Compound  Space group  Theory  Remark  Result
MgGaAl4  Cmcm  optB86b-vdW  -  net magnetic moment 0.00 μB per formula unit
K2CuVS4  Fddd  r2SCAN  -  total magnetic moment 0.00 μB/formula unit
PdMn  P4/mmm  WC  -  magnetic moment 0.00 μB/formula unit
Fe2Co3Al  P-3m1  r2SCAN  -  total spin moment per formula unit 10.00 μB
MnNi2Pt3  Pmmm  r2SCAN  the magnetic order is undecided  net moment 6.58 μB per formula unit
W3Mo5  Pmm2  r2SCAN  -  net magnetic moment 0.00 μB/formula unit
Lu2HfN3Br  R-3m  r2SCAN+rVV10  -  net magnetic moment 0.00 μB/formula unit
BaThIr4Ge4  P4/mmm  r2SCAN  -  net moment per formula unit 0.00 μB
K2Na2TiS4  P-4  r2SCAN  -  magnetic moment 0.00 μB per formula unit
WCrFeAl  F-43m  r2SCAN  -  total spin moment per formula unit 1.10 μB
Mn6PtAu2  Immm  r2SCAN  -  total magnetic moment per formula unit 0.00 μB
CaCoNiGe2  P42/mmc  PBEsol  another spin order may be lower  total magnetic moment 0.64 μB/formula unit
Li5Ni3O8  P2/c  r2SCAN  -  total spin moment 0.00 μB per formula unit
Hg4CdSe5  I-4m2  HSE06  -  net magnetic moment 0.00 μB per formula unit
Gd3W2B10  P2/m  r2SCAN  -  magnetic moment 21.36 μB per formula unit
Sc2Mn2Os3B4  Pbam  PBE  another spin order may be lower  net magnetic moment 0.89 μB per formula unit
BaRh2Ge2As4  P21/c  r2SCAN  -  net moment 0.00 μB/formula unit
Fe2Co3Ni3  P-4m2  r2SCAN  another spin order may be lower  net magnetic moment 12.79 μB/formula unit
Bi2ThO4F2  I41/amd  r2SCAN+rVV10  -  magnetic moment per formula unit 0.00 μB
PbO2  P-3m1  rev-vdW-DF2  -  net moment 0.00 μB/formula unit
Y6O8(O2)  C2/m  r2SCAN  -  total spin moment per formula unit 0.00 μB
UPt4Cd  F-43m  HSE06  not the ground state  total spin moment 1.98 μB per formula unit
LaY5HgN6  P4/nmm  r2SCAN  -  magnetic moment per formula unit 0.00 μB
Mn2SnTe4  Pnma  r2SCAN+rVV10  -  net moment 0.01 μB per formula unit
NaV(SO4)F2  P21/c  r2SCAN+U  the magnetic order is undecided  total spin moment per formula unit 2.00 μB
Li2ScP2  P-3m1  r2SCAN  -  magnetic moment per formula unit 0.00 μB
Ni2CoSn  Fm-3m  optB88-vdW  another spin order may be lower  magnetic moment per formula unit 1.58 μB
PbFCl-type NdSeF  -  PBEsol+SOC  other calculations of this phase find no net moment  total spin moment 2.96 μB/formula unit
Ba3VSe5  I4/mcm  M06-2X  -  magnetic moment 1.00 μB/formula unit
Cd2Ti4N3  P-3m1  r2SCAN  -  net moment 0.00 μB/formula unit
norsethite BaMg(CO3)2  R-3m  r2SCAN  -  total spin moment per formula unit 0.00 μB
filled skutterudite BaRu4P12  -  r2SCAN  -  net magnetic moment per formula unit 0.00 μB